## orthorhombic YSc3In2N6 (yttrium scandium indium nitride) (space group Amm2), -1.2% isotropic strain within the (001) plane
r2SCAN meta-GGA results
remark: doubtful
mean electron mass: 0.41 electron masses

## orthorhombic Sr2MnAlTe5 (strontium manganese aluminum telluride) (space group Cmc21)
r²SCAN+rVV10 results
states at the Fermi level per eV per atom of its element (Sr 4d): 0.043
states at the Fermi level per eV per atom of its element (Mn 3d): 0.20
states at the Fermi level per eV per atom of its element (Al 3p): 0.018
states at the Fermi level per eV per atom of its element (Te 5s): 0.005
states at the Fermi level per eV per atom of its element (Te 5p): 0.30

## tetradymite-type Hf2PTe2
r²SCAN+rVV10 results
absorption of a small sphere in water (400 to 700 nm): 9.5 μm²/μm³
absorption of a small sphere in water (700 to 1350 nm): 10 μm²/μm³

## post-perovskite CaRuO3
r2SCAN meta-GGA results
lowest optical phonon at the zone centre (negative if imaginary): 91.58 cm⁻¹
mean linear thermal expansion coefficient at 300 K: 8.427 10⁻⁶/K
mean Grüneisen parameter at 300 K: 1.500

## hexagonal RbZnP (rubidium zinc phosphide) (space group P63/mmc), (11-20)-oriented surface, 6.1 Å slab
HSE06 hybrid DFT results
surface ionization energy: 4.06 eV

## tetragonal Pt-Cu-Al compound Pt2CuAl (space group P4/mmm), substitutional Cd impurity at the Cu site, substitution level 1/8
HSE06 hybrid DFT results
remark: doubtful: it includes the strain energy of another functional's geometry
substitution energy: 0.50 eV

## tetragonal FrEuCl3 (francium europium chloride) (space group P4/mbm)
r²SCAN+rVV10 results
electrons per atom (filled shells, Eu 5d): 0.9
band centre from the valence band top (filled shells, Eu 5d): -5.74 eV
electrons per atom (filled shells, Eu 4f): 7.0
band centre from the valence band top (filled shells, Eu 4f): -0.13 eV
electrons per atom (filled shells, Cl 3p): 5.5
band centre from the valence band top (filled shells, Cl 3p): -5.37 eV

## tetragonal ordered Ba0.75Ca0.25F2 (space group I4/mmm)
r2SCAN meta-GGA results
bulk modulus: 66 GPa

## LaScO3(100)/MgAl2O4(110)
r²SCAN+rVV10 with HSE06 band edges results
valence offset (film less substrate): 0.392 eV
conduction offset (film less substrate): -1.04 eV

## MgTi3C (space group Pm-3m)
r2SCAN meta-GGA results
bulk modulus: 140 GPa

## Hf2GeSiTe2 (space group Pccm), (010) surface
r2SCAN meta-GGA results
surface energy: 0.06 J/m²

## monoclinic Bi7Ta3O18 (bismuth tantalum oxide) (space group C2/m)
r2SCAN meta-GGA results
strongest infrared line: 134 cm-1
strongest infrared line's intensity: 4856 km/mol
total infrared intensity: 43048 km/mol
highest polar longitudinal frequency: 877 cm-1

## hexagonal Y3Mg3IrCuAl (space group P-6)
PBEsol + spin-orbit coupling results
resistivity at 300 K (a): 97 μΩ cm
resistivity at 300 K (c): 42 μΩ cm

## tetragonal AuCd2AlSe4 (gold cadmium aluminum selenide) (space group I-42m)
DFT-LDA results
lowest optical phonon at the zone centre (negative if imaginary): 17.39 cm⁻¹

## ZnNiGeO4 (space group P4122)
r²SCAN+U results
rms displacement along one axis at 298 K (Zn): 0.070 Å
rms displacement along one axis at 298 K (Ni): 0.062 Å
rms displacement along one axis at 298 K (Ge): 0.056 Å
rms displacement along one axis at 298 K (O): 0.067 Å

## monoclinic Sr-Co-Ga compound Sr2CoGa6 (space group C2/m)
r2SCAN meta-GGA results
volume: 21.3 Å³ per atom

## Na2Pb2InBr7 (space group Imm2)
r²SCAN shifted to the HSE06 gap + spin-orbit coupling results
refractive index at 589 nm (along a): 2.37
refractive index at 589 nm (along b): 2.24
refractive index at 589 nm (along c): 2.45

## KYW2O8 (space group C2/c)
r2SCAN meta-GGA results
energy above hull: 0.0 meV/atom
cohesive energy: 6.42 eV/atom
density: 6.56 g/cm³
formation energy with spin-orbit coupling: -2.770 eV/atom
observed: density = 6.53 g/cm³ (monoclinic, directly measured)

## tetragonal Y2MnCoSi2 (yttrium manganese cobalt silicide) (space group P-4m2)
r2SCAN meta-GGA results
elastic constant (C11): 166 GPa
elastic constant (C12): 34.1 GPa
elastic constant (C13): 65.3 GPa
elastic constant (C33): 139 GPa
elastic constant (C44): 73.6 GPa
elastic constant (C66): 91.0 GPa

## Ti3NiRh2Ga3 (space group P-62m)
r2SCAN meta-GGA results
volume: 14.4 Å³ per atom

## BaF2(111)/WC(10-11)
r²SCAN+rVV10 results
remark: an idealized interface; this method failed its lab check
inverse interface capacitance with frozen ions: -2.5 m²/F
added equivalent oxide thickness with frozen ions: -0.9 Å

## rhombohedral LiBa3TaO6 (lithium barium tantalum oxide) (space group R-3c)
r²SCAN + spin-orbit coupling results
valence spin splitting: 0.00 meV
valence spin splitting coefficient α: 0.00 eV Å
conduction spin splitting: 0.00 meV
conduction spin splitting coefficient α: 0.00 eV Å

## CrV3S6 (space group P6322)
r2SCAN meta-GGA results
mean Bader charge (Cr): 1.36 e
mean Bader charge (V): 1.43 e
mean Bader charge (S): -0.94 e

## triclinic SrCu2SiSSe3 (space group P1)
MACE-MPA-0 (machine-learned potential) results
remark: without LO-TO splitting
top optical phonon: 434 cm⁻¹

## cubic Ba2BiGaO6 (barium bismuth gallium oxide) (space group Fm-3m)
r2SCAN meta-GGA results
density: 7.75 g/cm³
energy above competing phases: 5 meV/atom
cohesive energy: 4.79 eV/atom

## tetragonal Fr2TaAt6 (space group I4/mmm)
HSE06 hybrid DFT results
calculated band gap: 0.96 eV

## Li3P(0001)/TeO3(01-12)
r²SCAN+rVV10 results
work of separation: 3.63 J/m²
shortest distance across: 1.66 Å
interface dipole: -4.80 eV

## orthorhombic CaZnO2 (calcium zinc oxide) (space group Pna21), Ca self-interstitial, growth conditions giving the lowest defect formation energy
r²SCAN with HSE06 band edges results
remark: further charges may be stable
formation energy with Fermi level at valence band top (charge +2): -2.23 eV

## tetragonal CaAl2Te4 (calcium aluminum telluride) (space group I422), +2% isotropic strain within the (110) plane
DFT (PBEsol) results
mean electron mass: 0.28 electron masses

## CuInGa (space group Pmmm)
r2SCAN meta-GGA results
colour CIELAB (L*): 89
colour CIELAB (a*): -1
colour CIELAB (b*): 0.00
colour CIELAB (C*): 1

## NaVSi2O6 pyroxene, T/K = 300
r²SCAN+U results
median free path (heat carriers): 39 nm
median speed (heat carriers): 4.1 km/s
median lifetime (heat carriers): 8.2 ps

## orthorhombic VMoAs2 (vanadium molybdenum arsenide) (space group Pmc21)
r2SCAN meta-GGA results
quadrupole coupling size (Mo): 3.16 MHz
highest NQR line (Mo): 0.934 MHz